Simulation summary

Calculations on half-Heusler ScAuSn (F-43m, cubic) with DFT-PBEsol yield a unit cell volume (Z = 4) of 263.9 Å³. Calculations on rhombohedral Au<sub>5</sub>Sb (R32, rhombohedral) with PET-OMat-S (machine-learned potential) yield a unit cell volume (hexagonal axes, 18 atoms) of 345.1 Å³. With DFT-r2SCAN, we obtain for orthorhombic KNaS (Pnma, orthorhombic) a unit cell volume of 299.2 Å³ and a number of formula units Z of 4. With DFT-r2SCAN, we obtain for cubic SrPtGe (P2<sub>1</sub>3, cubic) a unit cell volume (12 atoms) of 291.3 Å³. Calculations on orthorhombic Nb<sub>3</sub>Si (Pnma, orthorhombic) with DFT-r2SCAN yield a unit cell volume of 272.5 Å³ and a number of atoms in the cell of 16. With vdW-DF2, we obtain for tetragonal Au<sub>2</sub>InGaTe<sub>4</sub> (I-42m, tetragonal) a unit cell volume of 583.1 Å³ and a number of formula units Z of 2. Calculations on tetragonal bismuth vanadate (P4/nbm, tetragonal) with DFT-PBE yield a unit cell volume (12 atoms) of 156.1 Å³ and a volume per atom of 13.01 Å³. Calculations on cubic PtCuGaIn (F-43m, cubic) with MACE-MPA-0 (machine-learned potential) yield a unit cell volume (16 atoms) of 260.2 Å³. With PBE+D3, we obtain for gamma′-tetrairon nitride (Pm-3m, cubic) a unit cell volume of 53.00 Å³ and a number of atoms in the cell of 5. With r2SCAN+rVV10, we obtain for orthorhombic PbBi<sub>2</sub>O<sub>4</sub> (Cmc2<sub>1</sub>, orthorhombic) a unit cell volume (Z = 4) of 495.0 Å³. Calculations on GaAlO3 (R3m) with PET-MAD-S 1.6+D3(BJ) (machine-learned potential) yield a unit cell volume (hexagonal axes) of 151.2 Å³ and a number of formula units Z of 3. Calculations on Ti3Ir2NiIn2Si (Amm2) with DFT-r2SCAN yield a unit cell volume of 281.2 Å³ and a number of atoms in the cell of 18.